Simulation summary

Crystal  Space group  Functional  Nearest neighbours (Ni–Ni) [Å]  Nearest neighbours (Ni–Si) [Å]  Nearest neighbours (Cr–Ni) [Å]
CrNi12Si3  P4/mmm  DFT (r2SCAN)  2.44  2.45  2.46